Simulation summary

With r2SCAN, we obtain for Sr4As2BrI in R-3m a conventional cell volume (hexagonal axes) of 832.6 Å³ and a number of formula units Z of 3. With r²SCAN+rVV10, we obtain for Na3LaBr6 in R-3 a conventional cell volume (hexagonal axes) of 953.7 Å³ and a number of atoms in the cell of 30. With r²SCAN+rVV10, we obtain for NaBP2O7 in P-1 a conventional cell volume of 277.0 Å³ and a number of formula units Z of 2. Calculations on MgSnP2 in R3m with r2SCAN yield a conventional cell volume (hexagonal axes, 12 atoms) of 300.5 Å³. With r2SCAN, we obtain for RuPtCoNi5 in P4/mmm a conventional cell volume of 94.38 Å³ and a number of formula units Z of 1. Calculations on Sr2CN2I2 in C2/m with PET-OMAD-S (machine-learned potential) yield a conventional cell volume of 388.4 Å³ and a number of atoms in the cell of 14. Calculations on Ti4OsBi2 in I4/mcm with r2SCAN yield a conventional cell volume (Z = 4) of 572.3 Å³. With r2SCAN, we obtain for Rb4AgAu4Zn in C2/m a conventional cell volume of 663.8 Å³, a number of formula units Z of 2 and a volume per atom of 33.19 Å³. Calculations on Ta3VW4 in Cmmm with r²SCAN+D3(BJ)-ATM yield a conventional cell volume (16 atoms) of 258.1 Å³ and a volume per atom of 16.13 Å³. With r2SCAN, we obtain for PbHgSeS in Pm a conventional cell volume (Z = 2) of 228.2 Å³. With HSE06, we obtain for Mg2GeSiN4 in I-4 a conventional cell volume of 177.1 Å³ and a number of atoms in the cell of 16. Calculations on BeMgSi2As4 in I-42m with r²SCAN+SOC yield a conventional cell volume (Z = 2) of 336.0 Å³ and a volume per atom of 21.00 Å³. Calculations on HfTiOS in R3m with LDA yield a conventional cell volume (hexagonal axes, 12 atoms) of 151.3 Å³. Calculations on Cs2Sn2Br3I3 in Cmmm with PBEsol yield a conventional cell volume of 847.2 Å³ and a number of formula units Z of 2. Calculations on SrGe2F11 in Ima2 with r2SCAN yield a conventional cell volume (Z = 4) of 910.6 Å³ and a volume per atom of 16.26 Å³. With PBEsol, we obtain for LiPb2ReO6 in Fm-3m a conventional cell volume of 491.2 Å³ and a number of formula units Z of 4. Calculations on RbCoS2 in C2/c with r2SCAN yield a conventional cell volume (Z = 4) of 418.9 Å³. With AM05, we obtain for Li3Zn2SbO6 in C2/m a conventional cell volume of 236.0 Å³ and a number of formula units Z of 2. Calculations on TaV3Ga2C2 in P3m1 with LDA yield a conventional cell volume (Z = 1) of 95.51 Å³ and a volume per atom of 11.94 Å³. With optPBE-vdW, we obtain for infinite-layer SrCuO2 in P4/mmm a conventional cell volume (Z = 1) of 54.77 Å³. With r²SCAN+rVV10, we obtain for Cs2LiLuF6 in Fm-3m a conventional cell volume (Z = 4) of 654.8 Å³. With r2SCAN, we obtain for Na2BaMnV2O8 in P-3 a conventional cell volume (Z = 1) of 189.8 Å³. Calculations on HfSnO4 in Cmmm with HSE06 yield a conventional cell volume (12 atoms) of 146.8 Å³. Calculations on In4Pb3GeTe4 in Cm with rVV10 yield a conventional cell volume (Z = 2) of 910.4 Å³. With r2SCAN, we obtain for Hf3Fe8Sn in R3m a conventional cell volume (hexagonal axes) of 519.8 Å³, a number of atoms in the cell of 36 and a volume per atom of 14.44 Å³. Calculations on Na2ZnGeS3Te in Cm with PBEsol yield a conventional cell volume (16 atoms) of 377.7 Å³. With PET-OMat-S (machine-learned potential), we obtain for LaNiZnSi in R3m a conventional cell volume (hexagonal axes, 12 atoms) of 230.1 Å³. With optB86b-vdW, we obtain for CaSn2N2 in R-3m a conventional cell volume (hexagonal axes, Z = 3) of 272.4 Å³. With PET-OMAD-S (machine-learned potential), we obtain for NbIr in P4/mmm a conventional cell volume of 31.13 Å³ and a number of formula units Z of 1. Calculations on Ge2Sb2SeS4 in Cm with LDA yield a conventional cell volume (Z = 2) of 403.9 Å³ and a volume per atom of 22.44 Å³. With HSE06, we obtain for K5CuBi2 in R-3m a conventional cell volume (hexagonal axes, Z = 3) of 917.4 Å³ and a volume per atom of 38.23 Å³. Calculations on antiperovskite Sr3SnO with B1WC yield a conventional cell volume of 132.1 Å³, a number of formula units Z of 1 and a volume per atom of 26.42 Å³.